Calculated properties

Q: What does PET-MAD-S 1.6 (machine-learned potential) give for tetragonal Ga₂AlN₃ in I-4m2?
A: The cell volume V is 132.7 Å³, the number of atoms in the cell is 12 and the volume per atom is 11.06 Å³.

Q: What does PET-OMat-S (machine-learned potential) give for CuPt-ordered GaAlAs2 in R3m?
A: The cell volume V (hexagonal axes, 12 atoms) is 284.1 Å³.

Task: estimate the DFT-r2SCAN result for CaPt4P6 in C2/c.
Answer: cell volume V 751.5 Å³ and number of atoms in the cell 44

Q: What does r2SCAN+rVV10 give for Fe3PdN in Pm-3m?
A: The cell volume V (Z = 1) is 56.35 Å³.

Q: What does DFT-PBEsol give for tetragonal Zr₅NbAu₂ in P-4m2?
A: The cell volume V is 157.2 Å³, the number of atoms in the cell is 8 and the volume per atom is 19.65 Å³.

Task: estimate the MACE-MPA-0 (machine-learned potential) result for rhombohedral Li₈HfO₆ in R-3.
Answer: cell volume V (hexagonal axes, 45 atoms) 409.6 Å³ and volume per atom 9.102 Å³

Task: estimate the r2SCAN+D3(BJ) result for trigonal PtSn₂Nb₂S₁₀ in P-3m1.
Answer: cell volume V 310.7 Å³ and number of atoms in the cell 15

Q: What does r2SCAN+SOC give for tetragonal Ti₂HfNbC₄ in P4mm?
A: The cell volume V is 88.37 Å³ and the number of atoms in the cell is 8.